Simulation summary

According to r2SCAN+rVV10 and r2SCAN, SrGe₂F₆ (C2/m) has a position of the strongest Raman peak of 127 cm^-1, a % of total integrated Raman intensity in the dominant peak of 35, a scattering efficiency of the most intense Raman band of 110 ×10⁻⁹ per cm per sr, a spectrally integrated Raman efficiency (all bands) of 320 ×10⁻⁹ per cm per sr and an average electronic permittivity εel of 2.60. At the r2SCAN meta-GGA level, Zr2NiRuSb2 (I-42d) shows a position of the strongest Raman peak of 216 cm^-1, a % of total integrated Raman intensity in the dominant peak of 18, a scattering efficiency of the most intense Raman band of 2300 ×10⁻⁹ per cm per sr, a spectrally integrated Raman efficiency (all bands) of 13000 ×10⁻⁹ per cm per sr and an average electronic permittivity εel of 17.47. According to r2SCAN meta-GGA, Ag₂AlBO₄ (I-4) has a position of the strongest Raman peak of 919 cm^-1, a % of total integrated Raman intensity in the dominant peak of 29, a scattering efficiency of the most intense Raman band of 46 ×10⁻⁹ per cm per sr, a spectrally integrated Raman efficiency (all bands) of 160 ×10⁻⁹ per cm per sr and an average electronic permittivity εel of 4.17. According to r2SCAN meta-GGA, Ag2MgSiSe3S (Cm) has a position of the strongest Raman peak of 262 cm^-1, a % of total integrated Raman intensity in the dominant peak of 31, a scattering efficiency of the most intense Raman band of 970 ×10⁻⁹ per cm per sr, a spectrally integrated Raman efficiency (all bands) of 3200 ×10⁻⁹ per cm per sr and an average electronic permittivity εel of 5.98. According to r2SCAN+rVV10 and r2SCAN, Ag₃NbS₄ (P-43m) has a position of the strongest Raman peak of 274 cm^-1, a % of total integrated Raman intensity in the dominant peak of 44, a scattering efficiency of the most intense Raman band of 1200 ×10⁻⁹ per cm per sr, a spectrally integrated Raman efficiency (all bands) of 2700 ×10⁻⁹ per cm per sr and an average electronic permittivity εel of 4.83. At the r2SCAN+rVV10 and r2SCAN level, SiTe₂ (I-42d) shows a position of the strongest Raman peak of 132 cm^-1, a % of total integrated Raman intensity in the dominant peak of 56, a scattering efficiency of the most intense Raman band of 11000 ×10⁻⁹ per cm per sr, a spectrally integrated Raman efficiency (all bands) of 19000 ×10⁻⁹ per cm per sr and an average electronic permittivity εel of 8.14. According to r2SCAN meta-GGA, InTaF₆ (P1) has a position of the strongest Raman peak of 681 cm^-1, a % of total integrated Raman intensity in the dominant peak of 48, a scattering efficiency of the most intense Raman band of 120 ×10⁻⁹ per cm per sr, a spectrally integrated Raman efficiency (all bands) of 240 ×10⁻⁹ per cm per sr and an average electronic permittivity εel of 2.69. At the r2SCAN meta-GGA level, langasite-type Ba₃Zn₃(TeO₆)(PO₄)₂ shows a position of the strongest Raman peak of 717 cm^-1, a % of total integrated Raman intensity in the dominant peak of 20, a scattering efficiency of the most intense Raman band of 44 ×10⁻⁹ per cm per sr, a spectrally integrated Raman efficiency (all bands) of 220 ×10⁻⁹ per cm per sr and an average electronic permittivity εel of 3.14. According to r2SCAN meta-GGA, yavapaiite-type BaGe(PO₄)₂ has a position of the strongest Raman peak of 388 cm^-1, a % of total integrated Raman intensity in the dominant peak of 43, a scattering efficiency of the most intense Raman band of 76 ×10⁻⁹ per cm per sr, a spectrally integrated Raman efficiency (all bands) of 180 ×10⁻⁹ per cm per sr and an average electronic permittivity εel of 2.82. At the r2SCAN meta-GGA level, BiB₂O₄(OH) (P3₁) shows a position of the strongest Raman peak of 159 cm^-1, a % of total integrated Raman intensity in the dominant peak of 12, a scattering efficiency of the most intense Raman band of 89 ×10⁻⁹ per cm per sr, a spectrally integrated Raman efficiency (all bands) of 760 ×10⁻⁹ per cm per sr and an average electronic permittivity εel of 3.92. At the r2SCAN meta-GGA level, rhombohedral β-CuSCN shows a position of the strongest Raman peak of 2198 cm^-1, a % of total integrated Raman intensity in the dominant peak of 52, a scattering efficiency of the most intense Raman band of 3300 ×10⁻⁹ per cm per sr, a spectrally integrated Raman efficiency (all bands) of 6400 ×10⁻⁹ per cm per sr and an average electronic permittivity εel of 4.60.